Calculated properties

At the r²SCAN level, cubic Cs2TlScCl6 (space group Fm-3m, no. 225) shows a m*e along the lightest axis of 7.721 m₀, an effective electron mass mn* in the direction of largest mass of 7.721 m₀, a DOS effective mass of electrons mde of 11.284 m₀, an interband spacing to the next-higher band at the electron band edge of 0.11 eV, a minimum eigenvalue of the hole effective-mass tensor of 0.837 m₀ and a maximum eigenvalue of the hole effective-mass tensor of 0.837 m₀. At the r²SCAN level, monoclinic NbSe2Br2 (space group C2/m, no. 12) shows a m*e along the lightest axis of 0.27 m₀, an effective electron mass mn* in the direction of largest mass of 7.46 m₀, a DOS effective mass of electrons mde of 4.39 m₀, an interband spacing to the next-higher band at the electron band edge of 0.87 eV, a smallest vertical gap to the next band up among states near the conduction band edge of 0.72 eV and a minimum eigenvalue of the hole effective-mass tensor of 0.96 m₀. At the r²SCAN level, Y2Th3MoO12 (space group P4/nbm) shows a m*e along the lightest axis of 8.09 m₀, a DOS effective mass of electrons mde of 8.82 m₀, an interband spacing to the next-higher band at the electron band edge of 0.10 eV, a smallest vertical gap to the next band up among states near the conduction band edge of 0.00 eV, an energy separation between the CBM and the opposite-spin conduction band edge of 0.00 eV and a minimum eigenvalue of the hole effective-mass tensor of 1.19 m₀. At the r²SCAN level, trigonal LuCuS2 (space group P3m1, no. 156) shows a m*e along the lightest axis of 0.559 m₀, an effective electron mass mn* in the direction of largest mass of 2.334 m₀, a DOS effective mass of electrons mde of 2.225 m₀, an interband spacing to the next-higher band at the electron band edge of 2.20 eV, a minimum eigenvalue of the hole effective-mass tensor of 0.61 m₀ and a maximum eigenvalue of the hole effective-mass tensor of 1.15 m₀.